[PET-MAD, harmonic, on a structure that the potential relaxed and DFT didn't] LaAg3Sb2 (P4/nmm): upper edge divided by lower edge of the lowest-frequency gap in the phonon spectrum computed with a machine-learning force field (1 without a gap) = 1, ZPE (MLIP) = 17.6 meV per atom, MLIP vibrational entropy S_vib at 298 K = 278.4 J/(mol K)
[PET-MAD, harmonic, on a structure that the potential relaxed and DFT didn't] Sr2WO4S (P-1): upper edge divided by lower edge of the lowest-frequency gap in the phonon spectrum computed with a machine-learning force field (1 without a gap) = 1.92, ZPE (MLIP) = 55.5 meV per atom, MLIP vibrational entropy S_vib at 298 K = 216.8 J/(mol K)
[a learned potential, harmonic, on a structure that the potential relaxed and DFT didn't] LiBC4N4 (P-43m): upper edge divided by lower edge of the lowest-frequency gap in the phonon spectrum computed with a machine-learning force field (1 without a gap) = 1.56, ZPE (MLIP) = 117.7 meV per atom, MLIP vibrational entropy S_vib at 298 K = 200 J/(mol K)
[PET-MAD, harmonic, on a structure that the potential relaxed and DFT didn't] Nb2PdSn2 (Pbcm): upper edge divided by lower edge of the lowest-frequency gap in the phonon spectrum computed with a machine-learning force field (1 without a gap) = 1, ZPE (MLIP) = 26.0 meV per atom, MLIP vibrational entropy S_vib at 298 K = 187.5 J/(mol K)
[PET-MAD, harmonic, on a structure that the potential relaxed and DFT didn't] Sc3Ge2 (Cmme): upper edge divided by lower edge of the lowest-frequency gap in the phonon spectrum computed with a machine-learning force field (1 without a gap) = 1, ZPE (MLIP) = 32.9 meV per atom, MLIP vibrational entropy S_vib at 298 K = 157.0 J/(mol K)
[PET-OMat, harmonic, on a structure that the potential relaxed and DFT didn't] WNiRu (P-6m2): upper edge divided by lower edge of the lowest-frequency gap in the phonon spectrum computed with a machine-learning force field (1 without a gap) = 1, ZPE (MLIP) = 31.5 meV per atom, MLIP vibrational entropy S_vib at 298 K = 96.9 J/(mol K)
[a learned potential, harmonic, on a structure that the potential relaxed and DFT didn't] HfAl2 (P63/mmc): upper edge divided by lower edge of the lowest-frequency gap in the phonon spectrum computed with a machine-learning force field (1 without a gap) = 1.08, ZPE (MLIP) = 41.9 meV per atom, MLIP vibrational entropy S_vib at 298 K = 82.2 J/(mol K)
[a learned potential, harmonic, on a structure that the potential relaxed and DFT didn't] La11Ni4Zn9 (Cmmm): upper edge divided by lower edge of the lowest-frequency gap in the phonon spectrum computed with a machine-learning force field (1 without a gap) = 1, ZPE (MLIP) = 18.1 meV per atom, MLIP vibrational entropy S_vib at 298 K = 1102 J/(mol K)